First-principles data

| formula | symmetry | theory | volume of the conventional unit cell (Z = 4) [Å³] | volume per atom [Å³] |
|---|---|---|---|---|
| TiCuIrAl | F-43m, no. 216 | LDA | 214.4 | 13.40 |